Computed values

K3Cr2UTe6 (C2/m) by r2SCAN+rVV10 -> net moment 9.0 μB/formula unit
orthorhombic O<sub>6</sub>Pb<sub>2</sub>RuTa (Pmm2) by HSE03 (remark: another spin order may be lower) -> net moment 1.00 μB/formula unit
orthorhombic AuNaRa (Cmcm) by r²SCAN -> net moment 0.00 μB/formula unit
tetragonal Nb<sub>3</sub>SeZr<sub>2</sub> (P4/nmm) by r²SCAN -> net moment 0.00 μB/formula unit
trigonal AlBiO<sub>6</sub>Te (P312) by r2SCAN+D4 -> net moment 0.00 μB/formula unit
cubic CoTi (Pm-3m) by WC (remark: doubtful) -> net moment 0.79 μB/formula unit
hexagonal GaN<sub>2</sub>Ti<sub>3</sub> (P6<sub>3</sub>/mmc) by OFR2 -> net moment 0.00 μB/formula unit
Ba2Ga (I4/mmm) by vdW-DF3-opt2 -> net moment 0.00 μB/formula unit
tetragonal AgCuF<sub>12</sub>GeK<sub>4</sub> (I4<sub>1</sub>md) by r2SCAN+U -> net moment 0.00 μB/formula unit
HoPd2Ge2 (P4/nmm, no. 129) by r²SCAN (remark: 4f moments left out) -> net moment 0.00 μB/formula unit
NiPd2Te6 (P-3m1) by r2SCAN+rVV10 -> net moment 0.00 μB/formula unit
Co8Fe4SiGe3 (Pm-3m) by MS-PBEl -> net moment 23.19 μB/formula unit
In3Te2 (P-3m1) by r²SCAN -> net moment 0.00 μB/formula unit
monoclinic Co<sub>8</sub>Ni<sub>3</sub> (C2/m) by r²SCAN -> net moment 16.76 μB/formula unit
orthorhombic CoGe<sub>2</sub>Y (Cmcm) by r²SCAN -> net moment 0.00 μB/formula unit
trigonal MnSb<sub>2</sub>Ti (P-3m1) by r²SCAN -> net moment 4.46 μB/formula unit